Calculated properties

## tetragonal TeO2(101)/hexagonal MoSe2(0001) interface
r²SCAN+rVV10 results
ideal work of separation (W_sep): 0.272 J/m^2
shortest film–substrate distance: 3.28 Å
interface dipole potential: -0.000690 eV

## Ta5Nb5Si6 in Cm
r²SCAN results
E_form: -0.66 eV/atom

## Sc5CCl8 in C2/m
r²SCAN results
remark: metallic, and in good metals electrons carry most of the heat
ratio of bulk to shear moduli (K/G): 1.39
compressional wave velocity: 4.96 km s⁻¹
transverse sound velocity: 3.01 km s⁻¹
average speed of sound: 3.32 km s⁻¹
ΘD: 358 K
minimal lattice thermal conductivity (k_min): 0.80 W/m·K

## La2GeAt2 in P-3m1, No. 164
r²SCAN shifted to the HSE06 gap+SOC results
theoretical E_onset − Eg: 0.29 eV
direct absorption onset at α = 10 μm⁻¹: 0.80 eV
absorption coefficient at 589 nm from direct transitions: 20 per μm
theoretical maximum power conversion efficiency of a 0.5 μm thick solar cell from direct absorption: 7.8 %

## PuSI in Pmmn, No. 59
r²SCAN+rVV10 results
occupation n_6d per Pu atom: 2.0
occupation n_5f per Pu atom: 5.3
band center ε_5f − E_VBM of occupied Pu states: -1.11 eV
occupation n_3p per S atom: 4.5
band center ε_3p − E_VBM of occupied S states: -3.42 eV
occupation n_5p per I atom: 5.2

## Nb-Mn compound Nb2Mn in I4/mcm, No. 140
r²SCAN results
atomic volume: 16.4 Å3/atom

## Mn2CrSe6 in C2/m, at 300 K
r²SCAN+rVV10 results
cubic anharmonicity of the forces at classical thermal amplitudes as a percentage of the harmonic term: 19
percent of heat-carrying phonon scattering due to four-phonon processes: 6
tunnelling contribution as a percentage of thermal conductivity: 1

## ordered LiBr0.5Cl0.5 in P3m1, No. 156
r²SCAN+SOC results
spin-orbit splitting energy Δ0 of the valence band: 0.43 eV
SOC-induced valence-band spin splitting: 0.00 meV
CB spin splitting: 0.00 meV

## Fr6H2BrCl3 in Cm, No. 8, under biaxial strain of -3% in the (100) plane
GGA-PBEsol results
atomic volume: 39.6 Å3/atom

## C20H14O2 in P-1, No. 2, small hole polaron
r²SCAN+rVV10 results
polaron binding energy: 0.09 eV
height of the level above the top of the valence band: 0.31 eV
lattice distortion energy: 0.22 eV

## Ag-Sn compound Ag4Sn in I4/m, No. 87
r²SCAN results
rigidity modulus: 22.8 GPa
Young's modulus E: 63.2 GPa
Poisson's ratio ν: 0.39
density: 9.89 g/cm3
bulk modulus (K): 92.3 GPa
universal anisotropy index A^U: 2.1
experiment: Ag4Sn (Mg type (hP2), P63/mmc): density = 10 g/cm³

## silver chromium oxide AgCr3O8 in C2/m, No. 12, at T = 600 K
r²SCAN+U results
cubic anharmonicity of the forces at classical thermal amplitudes as a percentage of the harmonic term: 21
percent of heat-carrying phonon scattering due to four-phonon processes: 28
tunnelling contribution as a percentage of thermal conductivity: 33

## LaSrSi4N7 in P63mc, No. 186
r²SCAN shifted to the HSE06 gap results
direct absorption onset at α = 1 μm⁻¹: 4.64 eV
theoretical E_onset − Eg: 0.98 eV
direct absorption onset at α = 10 μm⁻¹: 5.12 eV
absorption coefficient at 589 nm from direct transitions: 0.00 per μm
theoretical maximum power conversion efficiency of a 0.5 μm thick solar cell from direct absorption: 0.0 %

## Mg2SbN in P63/mmc, No. 194
G0W0 from r²SCAN results
hot-electron lifetime at 2 eV (G0W0): 11.0 fs
G0W0 electron inelastic scattering length at 2 eV: 16.9 nm
G0W0 electron inelastic scattering length at 5 eV: 3.0 nm
inelastic lifetime τ of 2 eV holes in the G0W0 approximation: 15.8 fs
G0W0 hole inelastic mean free path at 2 eV: 8.9 nm

## RbHg2InSe4 in I222, on the lattice of CsHg2InSe4
RS-DDH results
theoretical lowest direct band-gap energy E_dir: 2.838 eV

## NbPrNaKO5 in P4/nmm, No. 129, native Nb interstitial
the study of a defect in HSE06 (on r²SCAN's structures) results
remark: 4f levels left out
HSE06 donor ionization energy: 0.35 eV
HSE06 acceptor ionisation energy of the defect, measured from the top of the valence band: 4.64 eV
HSE06-calculated depth ΔE of the deepest defect level from the closer of Ec and Ev: 2.11 eV